Simulation summary

Formula & Space group & Method & Result \\
\hline
orthorhombic IrAsTe & Pca2$_{1}$ & PET-MAD-S 1.6 (machine-learned potential) & unit cell volume 240.0 Å³; number of atoms in the cell 12 \\
tetragonal YScGa$_{2}$N$_{4}$ & P4mm & MACE-MPA-0 (machine-learned potential) & volume of the unit cell 94.46 Å³; number of formula units Z 1 \\
monoclinic Ca$_{6}$PdAg$_{3}$ & P2$_{1}$/m & r2SCAN & conventional cell volume (20 atoms) 591.4 Å³ \\
orthorhombic Mo$_{12}$NiSi$_{3}$ & Pmmm & r2SCAN & conventional cell volume 232.2 Å³; number of atoms in the cell 16; volume per atom 14.51 Å³ \\
monoclinic Cu₂HgSnSeS₃ & #8 & PBEsol & volume of the conventional unit cell (Z = 2) 347.9 Å³ \\
rhombohedral MnFe$_{3}$Ge$_{4}$ & R3 & r2SCAN & volume of the conventional unit cell (hexagonal axes) 322.1 Å³; number of atoms in the cell 24 \\
tetragonal Cu$_{2}$CaSnSe$_{4}$ & I$\bar{4}$2m & MACE-MPA-0 (machine-learned potential) & unit cell volume (Z = 2) 423.0 Å³ \\
monoclinic NaLiV$_{2}$O$_{4}$ & Cm & r2SCAN+U & cell volume (16 atoms) 162.1 Å³ \\